DFT results

## ordered CdSe0.5Te0.5 (Pmn21, no. 31)
SevenNet-0 (machine-learned potential) results
unit cell volume: 264.4 Å³
number of atoms in the cell: 8